Computed values

According to r2SCAN meta-GGA, SrAu2Ge2 (I4/mmm) has a DOS at the Fermi level of 0.30 per eV per atom.
According to r2SCAN meta-GGA, PtRh₂Zr (P4/mmm) has a DOS at the Fermi level of 0.62 per eV per atom.
According to r²SCAN+rVV10, CuGaCr4Te8 (F-43m) has a DOS at the Fermi level of 0.082 per eV per atom.
At the r2SCAN meta-GGA level, Fe₂Si (P6̄2m) shows a DOS at the Fermi level of 0.42 per eV per atom.
According to r2SCAN meta-GGA, MgCoGa2 (P21/c) has a DOS at the Fermi level of 0.14 per eV per atom.
According to r2SCAN meta-GGA, Ir₃Se₄Te₂ (C2/m) has a DOS at the Fermi level of 0.25 per eV per atom.
At the r²SCAN+rVV10 level, I₁₂NbRb₆ (R3̄) shows a DOS at the Fermi level of 0.76 per eV per atom.
According to r2SCAN meta-GGA, NiRuSi (Pnma) has a DOS at the Fermi level of 0.66 per eV per atom.
At the r2SCAN meta-GGA level, Ru₃Ta₆W (P2₁/m) shows a DOS at the Fermi level of 0.32 per eV per atom.
According to r2SCAN meta-GGA, As₂CaPd₅ (Immm) has a DOS at the Fermi level of 0.64 per eV per atom.
At the r²SCAN+rVV10 level, Au₂Bi₂In (P6₃/mmc) shows a DOS at the Fermi level of 0.37 per eV per atom.
At the r2SCAN meta-GGA level, Rh5Zn4Si (P4/mmm) shows a DOS at the Fermi level of 0.31 per eV per atom.
At the r2SCAN meta-GGA level, AgPt₅Zn₄ (P4/mmm) shows a DOS at the Fermi level of 0.25 per eV per atom.
At the r2SCAN meta-GGA level, AlCZr₂ (R3̄m) shows a DOS at the Fermi level of 0.30 per eV per atom.
At the r2SCAN meta-GGA level, Fe₄Ge₇Hf₄ (I4/mmm) shows a DOS at the Fermi level of 0.43 per eV per atom.
At the r2SCAN meta-GGA level, NiRh₂Si₃Y₂ (Amm2) shows a DOS at the Fermi level of 0.40 per eV per atom.